- Ge2N2O in Cmc2_1, Si on the Ge site (Si_Ge), 1 out of 16: r²SCAN a-axis length 9.297 Å, unit cell dimension b 5.758 Å, lattice parameter c 5.107 Å, mean dopant–neighbour distance over the 4 closest atoms 1.709 Å, volumetric strain based on volume per atom -0.960 %
- alpha-Ta, Y at a substitutional site (Y_Ta), 6.25% Y doping: r²SCAN a-axis length 3.337 Å, mean dopant–neighbour distance over the 8 closest atoms 2.981 Å, volumetric strain based on volume per atom 2.704 %